Computed values

[vdW-DF-cx] ZrTi4VN6 (P1), neutral Ti-site vacancy (site 3 of 4), cell size N_atoms = 36: N(E) within ~0.4 eV of EF = 0.406 states/eV per atom
[DFT-PBEsol] CaPdNiAl5 (Imm2), neutral Ca-site vacancy, cell size N_atoms = 32: N(E) within ~0.4 eV of EF = 0.397 states/eV per atom
[DFT-PBEsol] MnAgCu2 (R-3m): N(E) within ~0.4 eV of EF = 0.434 states/eV per atom, max. atomic spin moment ms = 3.677 μ_B
[DFT-PBEsol] famatinite Cu3SbS4, Na at the Cu position (site 1 of 2), sublattice concentration 1/12: N(E) within ~0.4 eV of EF = 0.313 states/eV per atom